Simulation summary

Ca2TiTaO6 (space group #12) by r2SCAN+U and HSE06 -> static dielectric constant 35
K2HfTeO6 (space group #225) by r2SCAN+D3(BJ) -> static dielectric constant 15
ordered Cd0.25Zn0.75S (space group #38), +1.6% biaxial strain in the (001) plane, other dimensions held by r2SCAN -> static dielectric constant 9
Ca3LaAs3 (space group #198) by r2SCAN and r2SCAN+rVV10 -> static dielectric constant 23
K2NiF4-type dipotassium manganese tetrafluoride by r2SCAN+U and HSE06 -> static dielectric constant 10
ordered Ba0.25Sr0.5Ca0.25Se0.75S0.25 (space group #6) by r2SCAN -> static dielectric constant 13
LBO (LBO) by r2SCAN -> static dielectric constant 6 [experimental value: static permittivity 7 (single crystal, along y, 298 K, at 1 kHz, approximate, loss 0.05)]
In2O3 (space group Pbcn) by r2SCANh -> static dielectric constant 13
calcium pyrovanadate (space group #12) by r2SCAN -> static dielectric constant 9
CdHgS2 (space group C2), +2.4% biaxial strain in the (010) plane, other dimensions held by PBEsol (remark: doubtful) -> static dielectric constant 28
BiTaO4 (space group Pnna) by HSE06 -> static dielectric constant 49 [experimental value: BiTaO4 (phase not stated): static permittivity 43.5 (ceramic, microwave frequency)]
NaBiF4 (space group I41/amd) by PBEsol -> static dielectric constant 21